Calculated properties

crystal & symmetry & functional & energy above the convex hull [meV per atom] & atomization energy per atom [eV per atom] & mass per unit volume [g/cm³] & formation energy with SOC [eV per atom] \\
\hline
Cs2SrCu2I6 & C2/m & r2SCAN+rVV10 & 68 & 3.06 & 4.45 & -1.185 \\